{"compound": "orthorhombic Mo4P5Tc(001) slab", "space_group": "Amm2, orthorhombic", "method": "PET-MAD (on structures that it relaxed, not DFT)", "dissociative adsorption barrier of gas-phase N2 (MLIP, on MLIP-relaxed structures) [eV]": 1.52, "dissociation barrier of adsorbed N2 (MLIP, on MLIP-relaxed structures) [eV]": 2.37}